DFT-r2SCAN run on Y4Rh7P6 in Im-3m finished: wavelength of the dip in reflectivity = 660 nm, reflectivity at the dip = 46 %
r²SCAN with spin–orbit coupling run on Ca4HgBr8 in C2/m, no. 12 finished: valence-band spin splitting = 0.00 meV, valence-band spin-splitting coefficient α = 0.00 eV Å, conduction-band spin splitting Δc = 0.00 meV, spin-splitting parameter α of the conduction band = 0.00 eV Å
r²SCAN+rVV10 run on Ba2MgBiSb in Cmc21, no. 36 finished: average partial charge on barium by Bader partitioning = 1.28 e, average partial charge on magnesium by Bader partitioning = 1.46 e, average partial charge on bismuth by Bader partitioning = -2.01 e, average partial charge on antimony by Bader partitioning = -2.01 e
DFT-r2SCAN run on MnBe2 in P63/mmc, no. 194 finished: C11 = 308 GPa, C12 = -3.3 GPa, C13 = 1.5 GPa, C33 = 317 GPa, C44 = 151 GPa
DFT-HSE06 run on Se2O3F2 in P-1, no. 2 finished: calculated band gap = 5.14 eV
DFT-HSE06 run on Li3In3RhO8 in R-3m, no. 166 finished: highest Rh on-site moment magnitude within atom-centered spheres = 0.64 μ_B
DFT-r2SCAN run on Sc2Ni2In in P4/mbm, no. 127 finished: interband imaginary permittivity ε″ at 0.5 eV = 94, interband imaginary permittivity ε″ at 0.75 eV = 55, interband imaginary permittivity ε″ at 1 eV = 43, interband imaginary permittivity ε″ at 1.25 eV = 30, interband imaginary permittivity ε″ at 1.5 eV = 20, interband imaginary permittivity ε″ at 2 eV = 18
DFT-r2SCAN run on YSc3Mg4 in P4/mmm, no. 123 finished: n(Y 4d) per atom summed over filled states = 2.7, DOS-weighted average of E − EF over occupied Y 4d states = -1.09 eV, n(Sc 3d) per atom summed over filled states = 2.0, DOS-weighted average of E − EF over occupied Sc 3d states = -0.87 eV